DFT results

[a fit to the RPA's screening (on r²SCAN's bands)] B3 calcium sulfide: range-separation parameter of the model dielectric function = 1.17 Å⁻¹
[a fit to the RPA's screening (on r²SCAN's bands)] Al6Ge5 (space group R-3c): range-separation parameter of the model dielectric function = 1.20 Å⁻¹
[a fit to the RPA's screening (on r²SCAN's bands)] ordered Ga0.25Al0.75N (space group Pm, No. 6): range-separation parameter of the model dielectric function = 1.40 Å⁻¹
[a fit to the RPA's screening (on r²SCAN's bands)] fergusonite lutetium niobate (space group C2/c, No. 15): range-separation parameter of the model dielectric function = 1.49 Å⁻¹